compound; symmetry; method; remark; max/min LTC anisotropy at 300 K (DFT-r2SCAN + BTE); r2SCAN BTE phonon thermal conductivity κph in the direction of poorest heat conduction at 300 K [W/m·K]; direction-averaged lattice thermal conductivity κL at 300 K from dispersion-corrected r2SCAN [W/m·K]
NpY₂O₆; Immm; Boltzmann equation in r²SCAN+rVV10; without scattering by spins; 1.13; 9.87; 10.36